Computed values

crystal & space group & case & theory & remark & result \\
\hline
As1 Cu1 O4 & No. 12 & $\mathrm{H_{i}}$ & r2SCAN+rVV10 with HSE06 band edges & - & E$_{ZPL}$ (hole capture, initial charge 0) 1.50 eV; reorganization energy for hole capture by the q = 0 defect 0.46 eV; luminescence band maximum for radiative capture of a hole by the defect with charge 0 1.04 eV; FWHM at 300 K of the luminescence from hole capture by a centre of charge 0 0.41 eV \\
2H-barium nickelate & P63/mmc & N incorporated on the O sublattice (N_O) & r2SCAN with HSE06 band edges & - & E$_{ZPL}$ (hole capture, initial charge -1) 2.55 eV; reorganization energy for hole capture by the q = -1 defect 0.55 eV; avg. phonon energy (h⁺ capture at q = -1) 46 meV; Huang–Rhys factor S (lower bound, hole capture, q = -1) 11.9; classical hole capture barrier from the configuration coordinate diagram (initial charge -1) 1.83 eV; luminescence band maximum for radiative capture of a hole by the defect with charge -1 2.00 eV \\
Br1 O4 Y3 & No. 63 & $\mathrm{N_{O}}$, frac. coords [0, 0.27, 0.09], Wyckoff symbol 8f & r2SCAN with HSE06 band edges & - & zero-phonon transition energy for electron capture by the q = 0 defect 3.46 eV; d$_{FC}$ (electron capture, initial charge state 0) 0.99 eV; average phonon energy for electron capture in charge state 0 44 meV; lower bound on the Huang–Rhys factor S for electron capture in charge state 0 22.2; emission maximum assuming radiative electron capture by a center of charge 0 2.47 eV \\
BaCaMgSbP & Cmc21 & C on Sb's site & r2SCAN+rVV10 with HSE06 band edges & further charges may be stable & E$_{ZPL}$ (hole capture, initial charge -1) 0.78 eV; reorganization energy for hole capture by the q = -1 defect 0.33 eV; avg. phonon energy (h⁺ capture at q = -1) 26 meV; Huang–Rhys factor S (lower bound, hole capture, q = -1) 12.6; classical hole capture barrier from the configuration coordinate diagram (initial charge -1) 0.15 eV; luminescence band maximum for radiative capture of a hole by the defect with charge -1 0.45 eV \\
O6 Sb1 Sc1 Sr2 & No. 14 & $\mathrm{F_{O}}$, 4e site (0.2, 0.01, 0.26) & r2SCAN with HSE06 band edges & - & E$_{ZPL}$ (hole capture, initial charge -1) 3.95 eV; reorganization energy for hole capture by the q = -1 defect 1.35 eV; avg. phonon energy (h⁺ capture at q = -1) 68 meV; Huang–Rhys factor S (lower bound, hole capture, q = -1) 19.8; classical hole capture barrier from the configuration coordinate diagram (initial charge -1) 1.25 eV; luminescence band maximum for radiative capture of a hole by the defect with charge -1 2.60 eV \\
rhombohedral YOF & - & $\mathrm{Ta_{i}}$ & r2SCAN with HSE06 band edges & further charges may be stable & E$_{ZPL}$ (hole capture, initial charge +2) 3.56 eV; reorganization energy for hole capture by the q = +2 defect 0.80 eV; avg. phonon energy (h⁺ capture at q = +2) 59 meV; Huang–Rhys factor S (lower bound, hole capture, q = +2) 13.5; classical hole capture barrier from the configuration coordinate diagram (initial charge +2) 2.37 eV; luminescence band maximum for radiative capture of a hole by the defect with charge +2 2.76 eV \\
Ag2 O3 S1 & No. 14 & $\mathrm{Cl_{O}}$, 4e site (0.31, 0.69, 0.47) & r2SCAN with HSE06 band edges & further charges may be stable & zero-phonon transition energy for electron capture by the q = +1 defect 2.00 eV; d$_{FC}$ (electron capture, initial charge state +1) 1.06 eV; average phonon energy for electron capture in charge state +1 54 meV; classical ΔE$_b$ for nonradiative electron capture at charge +1 0.21 eV; emission maximum assuming radiative electron capture by a center of charge +1 0.94 eV; emission FWHM at 300 K for electron capture in charge state +1 0.64 eV \\
O3 Sn1 Ti1 & No. 11 & $\mathrm{F_{O}}$, 2e site (0.81, 0.25, 0.33) & r2SCAN+rVV10 with HSE06 band edges & - & E$_{ZPL}$ (hole capture, initial charge 0) 2.18 eV; reorganization energy for hole capture by the q = 0 defect 0.59 eV; avg. phonon energy (h⁺ capture at q = 0) 75 meV; Huang–Rhys factor S (lower bound, hole capture, q = 0) 7.8; classical hole capture barrier from the configuration coordinate diagram (initial charge 0) 1.07 eV; luminescence band maximum for radiative capture of a hole by the defect with charge 0 1.59 eV \\
CaF2 & Fm-3m & S on F's site & hybrid DFT (HSE06) & further charges may be stable & E$_{ZPL}$ (hole capture, initial charge -1) 4.83 eV; reorganization energy for hole capture by the q = -1 defect 1.45 eV; avg. phonon energy (h⁺ capture at q = -1) 46 meV; Huang–Rhys factor S (lower bound, hole capture, q = -1) 31.4; classical hole capture barrier from the configuration coordinate diagram (initial charge -1) 1.97 eV; luminescence band maximum for radiative capture of a hole by the defect with charge -1 3.38 eV \\
alpha-GaPO$_4$ & No. 152 & $\mathrm{Li_{i}}$ & r2SCAN with HSE06 band edges & further charges may be stable & E$_{ZPL}$ (hole capture, initial charge 0) 5.04 eV; reorganization energy for hole capture by the q = 0 defect 2.49 eV; avg. phonon energy (h⁺ capture at q = 0) 53 meV; Huang–Rhys factor S (lower bound, hole capture, q = 0) 47.2; classical hole capture barrier from the configuration coordinate diagram (initial charge 0) 0.65 eV; luminescence band maximum for radiative capture of a hole by the defect with charge 0 2.55 eV \\
wurtzite-derived Mg$_2$SbN$_3$ & - & $\mathrm{N_{i}}$ & r2SCAN with HSE06 band edges & further charges may be stable & zero-phonon transition energy for electron capture by the q = +2 defect 1.97 eV; d$_{FC}$ (electron capture, initial charge state +2) 1.92 eV \\
InNbO4 & P2/c & Mg on In's site & r2SCAN with HSE06 band edges & - & zero-phonon transition energy for electron capture by the q = 0 defect 3.88 eV; d$_{FC}$ (electron capture, initial charge state 0) 1.26 eV; average phonon energy for electron capture in charge state 0 56 meV; lower bound on the Huang–Rhys factor S for electron capture in charge state 0 22.7; classical ΔE$_b$ for nonradiative electron capture at charge 0 1.35 eV; emission maximum assuming radiative electron capture by a center of charge 0 2.62 eV \\
4H-GaSe & - & $\mathrm{Cl_{Se}}$, 2a site at (0, 0, 0.36) & r2SCAN+rVV10 with HSE06 band edges & - & E$_{ZPL}$ (hole capture, initial charge 0) 1.13 eV; reorganization energy for hole capture by the q = 0 defect 0.68 eV; avg. phonon energy (h⁺ capture at q = 0) 14 meV; Huang–Rhys factor S (lower bound, hole capture, q = 0) 47.1; classical hole capture barrier from the configuration coordinate diagram (initial charge 0) 0.08 eV; luminescence band maximum for radiative capture of a hole by the defect with charge 0 0.46 eV \\
chalcopyrite MgSiP$_2$ & - & $\mathrm{O_{P}}$ & r2SCAN with HSE06 band edges & - & zero-phonon transition energy for electron capture by the q = +1 defect 1.03 eV; classical ΔE$_b$ for nonradiative electron capture at charge +1 0.01 eV \\
Cu2 O14 Sr9 Zn4 & No. 12 & $\mathrm{V_{Sr}}$, Wyckoff site 4i, x = 0.19, y = 0, z = 0.07 & r2SCAN with HSE06 band edges & further charges may be stable & zero-phonon transition energy for electron capture by the q = -1 defect 2.22 eV; d$_{FC}$ (electron capture, initial charge state -1) 0.77 eV; average phonon energy for electron capture in charge state -1 55 meV; lower bound on the Huang–Rhys factor S for electron capture in charge state -1 13.9; classical ΔE$_b$ for nonradiative electron capture at charge -1 0.69 eV; emission maximum assuming radiative electron capture by a center of charge -1 1.45 eV \\
Mg3 Se2 Te1 & No. 9 & $\mathrm{Te_{i}}$ & r2SCAN+rVV10 with HSE06 band edges & - & zero-phonon transition energy for electron capture by the q = +2 defect 2.11 eV; d$_{FC}$ (electron capture, initial charge state +2) 0.82 eV; average phonon energy for electron capture in charge state +2 19 meV; lower bound on the Huang–Rhys factor S for electron capture in charge state +2 42.7; classical ΔE$_b$ for nonradiative electron capture at charge +2 0.51 eV; emission maximum assuming radiative electron capture by a center of charge +2 1.29 eV \\